{"formula": "Au2Cd3", "sg": "P-3m1", "xc": "MS-B86bl", "volume of the conventional unit cell [Å³]": 105.6, "number of atoms in the cell": 5}
{"formula": "Cu2GaSeS2", "sg": "Cc", "xc": "r²SCAN", "volume of the conventional unit cell (Z = 4) [Å³]": 459.8}